When triclinic Li2CeCuCl8 (P-1) is calculated with r²SCAN+rVV10 shifted to the HSE06 gap, the refractive index at 589 nm (at 42° from a) is 1.95, the refractive index at 589 nm (at 29° from c) is 2.18 and the refractive index at 589 nm (at 46° from b) is 2.22.
When ScPt2B (P6222) is calculated with DFT-r2SCAN, the shear modulus is 52.7 GPa, the Young's modulus is 145 GPa, the Poisson ratio is 0.37, the density is 12.3 g/cm³, the hydrostatic bulk modulus is 190 GPa and the universal anisotropy index is 0.15.
When cubic RbSrSnNbO6 (F-43m) is calculated with DFT-r2SCAN, the density is 5.99 g/cm³, the energy above competing phases is 36 meV/atom and the cohesive energy is 5.49 eV/atom.
We ran DFT-r2SCAN on Cs3AlO3 (P21/c) and found that its r2SCAN gap without the coupling is 2.97 eV.
When monoclinic Sr4Te2SeS (P2/m) is calculated with r²SCAN and r²SCAN+rVV10, the static permittivity is 10.6.
We ran r²SCAN+rVV10 on rhombohedral AgSbS3 (R-3) and found that its band centre from the valence band top (filled shells, S 3p) is -2.52 eV.
When monoclinic Os3P3Te2Se (P21/c) is calculated with r²SCAN+rVV10, the density is 10.20 g/cm³, the energy above competing phases is 22 meV/atom and the cohesive energy is 5.36 eV/atom.
We ran r²SCAN+rVV10 on CsGaS2-mC16 and found that its electron mass (at 5° from the normal to the ab plane) is 0.45 m_e, its electron mass (at 5° from a) is 0.77 m_e and its electron mass (along b) is 6.5 m_e.
When monoclinic C8H16O5Sn (C2/c) is calculated with r²SCAN+rVV10, the mean Bader charge (Sn) is 2.08 e, the mean Bader charge (H) is 0.09 e, the mean Bader charge (C) is 0.36 e and the mean Bader charge (O) is -1.26 e.
When hexagonal ScAgSn (P-62m) is calculated with HSE06 + spin-orbit coupling, the undoped Seebeck coefficient (300 K) is -17 μV/K, the undoped Seebeck coefficient (600 K) is -15 μV/K and the undoped Seebeck coefficient (900 K) is -4 μV/K.
When orthorhombic Cu3VSe2S2 (Cmm2) is calculated with DFT-r2SCAN (remark: signs depend on the cell's orientation), the second-harmonic coefficient (d33) is -8.23 pm/V, the second-harmonic coefficient (d32) is -6.22 pm/V and the second-harmonic coefficient (d31) is 5.28 pm/V.
When monoclinic La3Al4Ge2 (C2/m) is calculated with DFT-r2SCAN, the wavelength (dip in reflectance) is 480 nm and the reflectance (dip in reflectance) is 43 %.
When SrCoSc2S6 (Cm) is calculated with DFT-r2SCAN (remark: the magnetic order is undecided), the net moment is 0.00 μB/atom.
When monoclinic BaTeO4 (100) (P21/c) (O-terminated, with Ba beneath, from the bulk band edges) is calculated with DFT-r2SCAN, the surface ionization energy is 5.29 eV.
We ran r²SCAN+rVV10 with HSE06 band edges on substitutional lithium on the calcium site (Li_{Ca}) in cubic Ca3AsCl3 (Pm-3m) (remark: further charges may be stable) and found that its zero phonon line (electron capture at charge 0) is 2.15 eV, its relaxation energy (electron capture at charge 0) is 0.60 eV, its mean phonon energy (electron capture at charge 0) is 33 meV, its lower bound on the Huang Rhys factor (electron capture at charge 0) is 18.3, its classical barrier to nonradiative capture (electron capture at charge 0) is 1.01 eV and its emission peak if radiative (electron capture at charge 0) is 1.55 eV.
When monoclinic Nd4S3Br6 (C2/c) (temperature: 300 K) is calculated with r²SCAN+rVV10, the median free path (heat carriers) is 1.8 nm, the median speed (heat carriers) is 1.2 km/s and the median lifetime (heat carriers) is 1.9 ps.